Crystal; Space group; Theory; Result
orthorhombic Mg3Hg2Sn; Pmma; PBEsol; "cell volume V 256.3 Å³; number of formula units Z 2; volume per atom 21.36 Å³"
orthorhombic ZnCuAl; Ama2; r2SCAN+SOC; "unit cell volume 160.8 Å³; number of formula units Z 4"
Ag; Fm-3m; AM05; unit cell volume (4 atoms) 66.53 Å³
trigonal WMoCGe; P3m1; PBEsol; unit cell volume (4 atoms) 51.01 Å³
BaPtAl2; R3m; MS2; "volume of the conventional unit cell (hexagonal axes) 302.8 Å³; number of formula units Z 3"
orthorhombic Ag2SiSe3; Cmc21; r2SCAN+rVV10; "cell volume 580.1 Å³; number of formula units Z 4"
rhombohedral Al6Pb5; R-3c; PBEsol; "conventional cell volume (hexagonal axes) 1748 Å³; number of formula units Z 6"
tetragonal CuAgGaAlO4; I-4; vdW-DF; "unit cell volume 212.7 Å³; number of formula units Z 2"